Simulation summary

| formula | symmetry | theory | remark | Pugh's ductility index (B/G) | speed of sound (longitudinal) [km s⁻¹] | shear wave velocity [km s⁻¹] | Debye sound velocity v_D [km s⁻¹] | T_D [K] | κ_min [W/(m·K)] |
|---|---|---|---|---|---|---|---|---|---|
| Al₂Ir₂FeTi₂Mg | P-4m2 | r²SCAN | metallic, and in good metals electrons carry most of the heat | 1.93 | 5.58 | 3.09 | 3.44 | 421 | 1.1 |
| CuMgY | P-62m | r²SCAN | metallic, and in good metals electrons carry most of the heat | 2.87 | 4.49 | 2.19 | 2.46 | 264 | 0.64 |
| HoSeF | Pnma | r²SCAN | - | 2.64 | 4.24 | 2.13 | 2.39 | 257 | 0.62 |
| TiV2Mo6 | C2/m | r²SCAN | metallic, and in good metals electrons carry most of the heat | 2.72 | 6.28 | 3.12 | 3.50 | 422 | 1.1 |
| Mo₂PuNaO₈ | I-4 | r²SCAN | - | 2.15 | 4.43 | 2.37 | 2.65 | 334 | 0.91 |
| Mg2Pd5Ag | I4/mmm | r²SCAN | metallic, and in good metals electrons carry most of the heat | 3.26 | 4.52 | 2.11 | 2.38 | 284 | 0.78 |
| Zn₅Rh₆Mo | Cmmm | r²SCAN | metallic, and in good metals electrons carry most of the heat | 2.65 | 5.43 | 2.72 | 3.05 | 381 | 1.1 |
| Zr2Ni2InBi | I-42d | r²SCAN | - | 1.72 | 4.95 | 2.83 | 3.15 | 347 | 0.81 |